RbAg3S2 (C2/m), electrons by HSE06+SOC → peak τ-scaled power factor σS²/τ at 300 K 2.0 ×10¹⁰ W/(m K² s), peak τ-scaled power factor σS²/τ at 600 K 5.7 ×10¹⁰ W/(m K² s)
Zr2Ni3CuGa2 (P3m1), (11-20) surface, 10.2 Å film by vdW-DF3-opt2 → E$_{vac}$ − E$_F$ 4.55 eV